First-principles data

Task: estimate the r²SCAN result for orthorhombic AlB$_3$P$_2$Sb$_2$ [Cmm2] (remark: doubtful: differences from other cells or methods may come from unequal k-meshes, smearings or other settings).
Answer: direction-averaged CLTE at room temperature 5.100 10⁻⁶/K and macroscopic Grüneisen parameter at room temperature 0.860

Task: estimate the GGA-PBEsol result for zinc blende mercury telluride (remark: doubtful: two programs disagree under PBEsol).
Answer: direction-averaged CLTE at room temperature 5.021 10⁻⁶/K
In the lab, it shows a linear thermal expansion coefficient of 4 10⁻⁶/K (zincblende, 300 K).